First-principles data

r²SCAN predicts that Ti5Al2C3 in R-3m has a (s11 + s12) at T = 0 K of 2.56 1/TPa, an elastic compliance constant s13 at T = 0 K of -0.55 1/TPa and an elastic compliance constant s33 at T = 0 K of 3.58 1/TPa.